First-principles data

With r²SCAN+rVV10, we obtain for non-crystalline Sb29Te71 (remark: a learned potential made the glass) a phonon entropy Sph (T = 300 K) of 6.17 k_B per atom and a vibrational zero-point energy of 16.3 meV/atom.

With r²SCAN, we obtain for a-Fe50Ni25B25 (remark: a learned potential made the glass) a phonon entropy Sph (T = 300 K) of 2.92 k_B per atom and a vibrational zero-point energy of 51.5 meV/atom.

With r²SCAN+rVV10, we obtain for non-crystalline Si0.69Mg0.31O0.461N0.819 (remark: a learned potential made the glass) a phonon entropy Sph (T = 300 K) of 1.49 k_B per atom and a vibrational zero-point energy of 100 meV/atom.

With r²SCAN+rVV10, we obtain for non-crystalline Ge50Si8Se42 (remark: a learned potential made the glass) a phonon entropy Sph (T = 300 K) of 4.45 k_B per atom and a vibrational zero-point energy of 30.8 meV/atom.

With r²SCAN+rVV10, we obtain for non-crystalline 67ZrO2·5GeO2·28TeO2 (remark: a learned potential made the glass) a phonon entropy Sph (T = 300 K) of 2.43 k_B per atom and a vibrational zero-point energy of 66.9 meV/atom.

With r²SCAN+rVV10, we obtain for non-crystalline 58ZnO·14.8Ga2O3·23.7ZrO2·3.6In2O3 (remark: a learned potential made the glass) a phonon entropy Sph (T = 300 K) of 2.60 k_B per atom and a vibrational zero-point energy of 63.4 meV/atom.

Calculations on non-crystalline 59.5ZnO·32.4SiO2·8.1Ga2O3 with r²SCAN+rVV10 (remark: a learned potential made the glass) yield a phonon entropy Sph (T = 300 K) of 2.36 k_B per atom and a vibrational zero-point energy of 77.3 meV/atom.

With r²SCAN+rVV10, we obtain for amorphous Al76Si24 oxynitride with 37% N (remark: a learned potential made the glass) a phonon entropy Sph (T = 300 K) of 1.47 k_B per atom and a vibrational zero-point energy of 96.6 meV/atom.

Calculations on non-crystalline 74SnO2·15.6Ga2O3·10.4ZnO with r²SCAN+rVV10 (remark: a learned potential made the glass) yield a phonon entropy Sph (T = 300 K) of 2.36 k_B per atom and a vibrational zero-point energy of 68.8 meV/atom.

Calculations on Zr<sub>29</sub>Hf<sub>3.5</sub>La<sub>2.1</sub>O<sub>60.2</sub>N<sub>5.2</sub> glass with r²SCAN+rVV10 (remark: a learned potential made the glass) yield a phonon entropy Sph (T = 300 K) of 2.33 k_B per atom and a vibrational zero-point energy of 67.2 meV/atom.

With r²SCAN+rVV10, we obtain for amorphous As29Sb10In9Se52 (remark: a learned potential made the glass) a phonon entropy Sph (T = 300 K) of 5.10 k_B per atom and a vibrational zero-point energy of 24.6 meV/atom.

With r²SCAN+rVV10, we obtain for non-crystalline Al0.65Si0.35O0.67N0.67 (remark: a learned potential made the glass) a phonon entropy Sph (T = 300 K) of 1.43 k_B per atom and a vibrational zero-point energy of 99.2 meV/atom.

Calculations on non-crystalline Al0.53Hf0.47O0.832N0.602 with r²SCAN+rVV10 (remark: a learned potential made the glass) yield a phonon entropy Sph (T = 300 K) of 2.02 k_B per atom and a vibrational zero-point energy of 79.6 meV/atom.

Calculations on amorphous Si60Al27B13 oxide with r²SCAN+rVV10 (remark: a learned potential made the glass) yield a phonon entropy Sph (T = 300 K) of 1.70 k_B per atom and a vibrational zero-point energy of 104 meV/atom.

With r²SCAN+rVV10, we obtain for non-crystalline Si58N15O10H17 (ρ = 2.235 g/cm³) (remark: a learned potential made the glass) a phonon entropy Sph (T = 300 K) of 1.77 k_B per atom and a vibrational zero-point energy of 107 meV/atom.

Calculations on non-crystalline C53H47 (ρ = 1.715 g/cm³) with r²SCAN+rVV10 (remark: a learned potential made the glass) yield a phonon entropy Sph (T = 300 K) of 0.642 k_B per atom and a vibrational zero-point energy of 235 meV/atom.

Calculations on non-crystalline Si0.66Ca0.34O1.228N0.288 with r²SCAN+rVV10 (remark: a learned potential made the glass) yield a phonon entropy Sph (T = 300 K) of 1.86 k_B per atom and a vibrational zero-point energy of 92.8 meV/atom.

Calculations on non-crystalline 35.1Ta2O5·25.7BaO·23TiO2·16.2WO3 with r²SCAN+rVV10 (remark: a learned potential made the glass) yield a phonon entropy Sph (T = 300 K) of 2.61 k_B per atom and a vibrational zero-point energy of 69.5 meV/atom.

Calculations on non-crystalline Si0.76Al0.24O1.462N0.279 with r²SCAN+rVV10 (remark: a learned potential made the glass) yield a phonon entropy Sph (T = 300 K) of 1.58 k_B per atom and a vibrational zero-point energy of 103 meV/atom.

Calculations on non-crystalline Ge43Te57 with r²SCAN+rVV10 (remark: a learned potential made the glass) yield a phonon entropy Sph (T = 300 K) of 5.54 k_B per atom and a vibrational zero-point energy of 20.6 meV/atom.

Calculations on non-crystalline Mg0.35Si0.3B0.27Al0.08O1.073N0.268 with r²SCAN+rVV10 (remark: a learned potential made the glass) yield a phonon entropy Sph (T = 300 K) of 1.64 k_B per atom and a vibrational zero-point energy of 102 meV/atom.

With r²SCAN+rVV10, we obtain for amorphous Si19Te81 (remark: a learned potential made the glass) a phonon entropy Sph (T = 300 K) of 5.54 k_B per atom and a vibrational zero-point energy of 24.4 meV/atom.

Calculations on a-Fe69Ni16B15 with r²SCAN (remark: a learned potential made the glass) yield a phonon entropy Sph (T = 300 K) of 3.19 k_B per atom and a vibrational zero-point energy of 44.6 meV/atom.

With r²SCAN+rVV10, we obtain for non-crystalline Si0.38Ca0.35B0.27O1.121N0.263 (remark: a learned potential made the glass) a phonon entropy Sph (T = 300 K) of 1.86 k_B per atom and a vibrational zero-point energy of 98.4 meV/atom.